First-principles data

| Compound | Symmetry | Case | Theory | Remark | Result | measured |
|---|---|---|---|---|---|---|
| AgAu12Al6 | R-3 | - | r2SCAN meta-GGA | - | mean atomic volume 17.3 Å^3/atom | - |
| GeCu2O4 | C2/c | +2.4% uniaxial strain along [100], other dimensions held | r2SCAN+D3(BJ) | - | total magnetic moment per atom 0.00 Bohr magnetons per atom | - |
| Sr2GeO2Te2 | C2/m | - | r2SCAN meta-GGA | - | theoretical smallest direct gap 0.991 eV | - |
| cubic silver orthophosphate | - | - | rev-vdW-DF2 | - | enthalpy of formation -1.12 eV per atom | formation enthalpy -1005 kJ/mol (298 K) |
| Y2Cu2O5 | Pnma | - | r2SCAN+U | - | largest atomic magnetic moment 0.62 μB; saturation magnetization 0.00 T; energy of the lowest non-ferromagnetic order relative to the ferromagnetic state -42 meV per magnetic atom | - |
| Pt4NbV3 | I4/mmm | - | HSEsol | - | lowest zone-centre optic mode frequency (negative when imaginary) 82.89 1/cm | - |
| TeP2O6F2 | P-3 | +0.5% biaxial strain in the (0001) plane | HSE06+D3 | - | mean atomic volume 14.6 Å^3/atom | - |
| Ca3Cu2Sn3 | C2/m | - | r2SCAN meta-GGA | - | worst-axis ρ_0λ 41.8 ×10⁻¹⁶ Ω m² | - |
| La6IrPt5 | C2/m | - | r2SCAN meta-GGA | - | La 5d PDOS per atom integrated over occupied states 2.0; occupied La 5d band center relative to the Fermi level -2.85 eV; La 4f PDOS per atom integrated over occupied states 0.2; occupied La 4f band center relative to the Fermi level -2.41 eV; Ir 5d PDOS per atom integrated over occupied states 8.1; occupied Ir 5d band center relative to the Fermi level -2.26 eV | - |
| RbMgInF6 | Imma | - | r2SCAN meta-GGA | - | electron effective mass for density of states calculations 0.64 m₀; conduction band effective density of states N_c at 300 K 1.3e+19 cm^-3; energy separation between the two lowest conduction bands 2.56 eV; m_h* 6.7 m₀; m_dh* 9.1 m₀; effective valence band density of states (300 K) 6.9e+20 cm^-3 | - |
| La2MgPt2Al3 | Cm | - | r2SCAN meta-GGA | - | magnesium electric field gradient (V_zz) 1.51 ×10²¹ V/m²; (V_xx − V_yy)/V_zz at the Mg site 0.49; magnitude of the Mg quadrupole coupling constant 7.28 MHz; Mg NQR frequency ν_NQR (highest line) 2.09 MHz | - |
| ordered Sn0.3Si0.7 | I-4m2 | -3% axial strain in the [110] direction | r2SCAN meta-GGA | doubtful: the average over energy may be far from the value at the Fermi level itself, and can even change the other way | DOS within ~0.2 eV of E_F 0.121 states/eV per atom | - |
| hexagonal La2O3 | P-3m1 | Si on La's site next to Zr on La's site | HSE06 hybrid DFT | the host may rearrange around Si_La–Zr_La(0) | E_bind for (Si(La)-Zr(La)) (q = 0) formed from Si(La) (q = -1) + Zr(La) (q = +1) (isolated defects minus complex) 0.70 eV | - |
| Ca2TiSnSi2O10 | P-1 | F atom occupying an O lattice site (FO), crystallographic site 2i, (x, y, z) = (0.27, 0.39, 0.6) | r2SCAN with HSE06 band edges | further charges may be stable | emission linewidth at 300 K for hole capture by the 0 charge state 0.71 eV | - |
| La2Mg16Rh | R3m | - | r2SCAN meta-GGA | - | La 5d contribution to N(E_F) in states per eV per La atom 1.56; La 4f contribution to N(E_F) in states per eV per La atom 0.11; Rh 4d contribution to N(E_F) in states per eV per Rh atom 0.56 | - |
| K2MnS2 | Ibam | - | r2SCAN+rVV10 | - | modulus of elasticity in shear 12.3 GPa; Young's modulus of elasticity 32.5 GPa; negative ratio of transverse to axial strain 0.32; mass density 2.51 g/cc; B 30.4 GPa; universal anisotropic index 1.0 | - |